Computed values

At the PBE0 level, W on Hf's site next to a vacancy of Hf in HfZrO4 (Pc) (an ordered alloy) (remark: the host may rearrange around W_Hf–v_Hf(+1); W_Hf–v_Hf can rearrange into a lower defect; the host may rearrange around v_Hf(-1); v_Hf can rearrange into a lower defect; a level of W_Hf–v_Hf may be missing) shows a binding energy (W_Hf^2+ + V_Hf^- -> (W_Hf-V_Hf)^+, positive if bound) of 0.88 eV.
At the r2SCAN+rVV10 level, a Sb-for-S substitution (site 2 of 3) in Mo3 S6 Se2 V1 (P-6m2) (site fraction 1/18) (remark: doubtful) shows an energy of substitution of 2.62 eV.
At the r2SCAN level, a neutral Ti-on-Sr antisite defect in O6 Ru1 Sr2 Ti1 (Fm-3m) (calculated in a cell of 40 atoms) shows a mean radial shift ⟨Δr⟩ of the defect's first neighbours (negative if inward) of -0.070 Å and a maximum host-atom displacement Δr_max of 0.771 Å.
At the r2SCAN level, Cd1 Cs3 F9 Mg2 (P-3m1) shows an electron effective mass mn* (density of states) of 0.66 m₀, an effective density of states for electrons at T = 300 K of 1.4e+19 cm⁻³, a spacing of the two lowest CBs of 3.06 eV, an effective mass (holes) of 4.4 m₀, a hole density-of-states effective mass of 14 m₀ and a VB effective density of states at 300 K of 1.3e+21 cm⁻³.